[PET-OMAD-S (machine-learned potential)] PtNiSi₂ [Pmn2₁]: volume of the unit cell = 107.5 Å³, number of formula units Z = 2
[PBEsol] Ag₂HgSiSeTe₃ [Cm]: volume of the unit cell = 464.2 Å³, number of atoms in the cell = 16
[r2SCAN] Ta3NbGa2B2 [P3m1]: volume of the unit cell (8 atoms) = 119.3 Å³
[HSE06] GaHfNbO₆ [P4₂nm]: volume of the unit cell = 204.8 Å³, number of formula units Z = 2
[r2SCAN+rVV10+SOC] Pb₃ZnSe₄ [I-42m]: volume of the unit cell (16 atoms) = 547.7 Å³
[SevenNet-l3i5 (machine-learned potential)] Ta₂MoOs [Fm-3m]: volume of the unit cell = 263.7 Å³, number of formula units Z = 4
[SG4] Ta₃NbMo₂ [I4/mmm]: volume of the unit cell (24 atoms) = 402.5 Å³, volume per atom = 16.77 Å³
[PBEsol+D3(BJ)] CsCd₄P₂As [P4/mmm]: volume of the unit cell = 194.8 Å³, number of atoms in the cell = 8